glassy Ta$_2$O$_5$, oxygen vacancy; HSE06 (remark: this method failed its lab check; a learned potential made the glass); standard deviation over sites of the transition level above valence band (+2/+1) 0.17 eV; standard deviation over sites of the transition level above valence band (+1/0) 0.34 eV; standard deviation over sites of the transition level above valence band (0/-1) 0.24 eV; standard deviation over sites of the transition level above valence band (-1/-2) 0.32 eV; standard deviation over sites of the transition level above valence band (+2/0) 0.23 eV; standard deviation over sites of the transition level above valence band (+1/-1) 0.23 eV